Compound; Symmetry; System; Method; Result
Al8Ge; I4/mmm, no. 139; substitutional zinc on the aluminum site (Zn_{Al}) (next to 11 Al and 1 Ge), 1/24 substitution; r2SCAN; D(E) averaged from about 0.4 eV below to about 0.4 eV above EF 0.405 states/eV per atom
BaSrAg; Pbca; -; r2SCAN; electronic DOS at the Fermi energy 0.84 per eV per atom
Al2Cu4Ba; I4/mcm, no. 140; -; r2SCAN; resistivity–mean free path product along the worst axis 18.6 ×10⁻¹⁶ Ω m²
Ga2Sr5N4; Cmce, no. 64; -; r2SCAN; "average self-force constant of Sr 95 N/m; average self-force constant of Ga 143 N/m; average self-force constant of N 121 N/m"